Er2AlS (Cmcm) by HSE06 hybrid DFT → D_calc 7.39 g/cm^3, energy above the convex hull of competing phases 9 meV per atom